## C49-TiSi2 on F-terminated diamond(111)
r2SCAN with HSE06 band edges results
remark: this method failed its lab check
barrier height Φ_Bn: 1.20 eV
barrier height Φ_Bp: 4.09 eV

## LaSn3(111) (Pm-3m)/Ag2BaS2(0001) (P-3m1)
r2SCAN+rVV10 with HSE06 band edges results
remark: this method failed a lab check: a barrier's change between two metals on one substrate
barrier height Φ_Bn: 0.47 eV
barrier height Φ_Bp: 1.52 eV

## P63/mmc NiSb(10-11) on Pnma LaAsTe(001)
r2SCAN+rVV10 with HSE06 band edges results
remark: this method failed a lab check: a barrier's change between two metals on one substrate
barrier height Φ_Bn: 0.20 eV

## Fm-3m HfN(100) on P63mc GaN(10-10)
r2SCAN+rVV10 with HSE06 band edges results
remark: this method failed a lab check: a barrier's change between two metals on one substrate
barrier height Φ_Bn: 1.39 eV
barrier height Φ_Bp: 1.81 eV

## Mg(0001) (P63/mmc)/RbLaS2(0001) (R-3m), lattice match 2
r2SCAN+rVV10 with HSE06 band edges results
remark: this method failed a lab check: a barrier's change between two metals on one substrate
barrier height Φ_Bn: 3.07 eV
barrier height Φ_Bp: 0.361 eV

## NbP(101) (I41md)/Ba2NF(0001) (R-3m)
r2SCAN+rVV10 with HSE06 band edges results
remark: this method failed a lab check: a barrier's change between two metals on one substrate
barrier height Φ_Bn: 1.08 eV
barrier height Φ_Bp: 0.763 eV

## YGa2 on β-Ga2O3(010)
r2SCAN with HSE06 band edges results
remark: this method failed its lab check
barrier height Φ_Bn: 0.04 eV
barrier height Φ_Bp: 4.15 eV

## Cs(100) (Im-3m)/SrTiO3(100) (Pm-3m)
r2SCAN+rVV10 with HSE06 band edges results
remark: this method failed a lab check: a barrier's change between two metals on one substrate
barrier height Φ_Bn: 0.113 eV
barrier height Φ_Bp: 3.22 eV

## WGe2 on 6H-SiC(000-1)
r2SCAN with HSE06 band edges results
remark: this method failed its lab check
barrier height Φ_Bn: 1.41 eV
barrier height Φ_Bp: 1.50 eV

## TiC on InP(100)
r2SCAN with HSE06 band edges results
remark: this method failed a lab check: a barrier's change between two contacts on one III–V crystal; this method failed a lab check: a barrier's change between two nitrides or other such compounds on Si or Ge
barrier height Φ_Bn: 0.134 eV
barrier height Φ_Bp: 1.20 eV

## Cu(111) (Fm-3m)/Ca2Ge(100) (Pnma), lattice match 2
r2SCAN+rVV10 with HSE06 band edges results
remark: this method failed a lab check: a barrier's change between two metals on one substrate
barrier height Φ_Bn: 0.269 eV
barrier height Φ_Bp: 0.426 eV

## C2/m Pt3Si(11-1) on R-3 MgPSe3(0001)
r2SCAN+rVV10 with HSE06 band edges results
remark: this method failed a lab check: a barrier's change between two metals on one substrate
barrier height Φ_Bn: 1.60 eV
barrier height Φ_Bp: 1.40 eV